Simulation summary

Calculations on Ca₂NSnSr (P4/mmm, tetragonal) with r²SCAN+rVV10 yield a resistivity times mean free path along worst axis of 62.2 ×10⁻¹⁶ Ω m² and a spin polarisation of current of -6 %.
With r2SCAN, we obtain for AuBa₂BiPd₆ (R-3, rhombohedral) a resistivity times mean free path along worst axis of 91.2 ×10⁻¹⁶ Ω m².
With r2SCAN, we obtain for La₂Pt₃Zn₅ (Ibam, orthorhombic) a resistivity times mean free path along worst axis of 34.8 ×10⁻¹⁶ Ω m².
Calculations on Hf₄PS₅ (C2/m, monoclinic) with r2SCAN yield a resistivity times mean free path along worst axis of 74.8 ×10⁻¹⁶ Ω m².
Calculations on La₂Sn₄Zr₃ (P2₁/c, monoclinic) with r2SCAN yield a resistivity times mean free path along worst axis of 45.7 ×10⁻¹⁶ Ω m² and a spin polarisation of current of 6 %.
Calculations on FeGe (C2/m) with r2SCAN yield a resistivity times mean free path along worst axis of 28.6 ×10⁻¹⁶ Ω m² and a spin polarisation of current of 40 %.
Calculations on CuS₃ScTl (P2₁/m, monoclinic) with r2SCAN yield a resistivity times mean free path along worst axis of 121 ×10⁻¹⁶ Ω m².
Calculations on BiC₂Sc₄ (R-3m, rhombohedral) with r2SCAN yield a resistivity times mean free path along worst axis of 99.0 ×10⁻¹⁶ Ω m².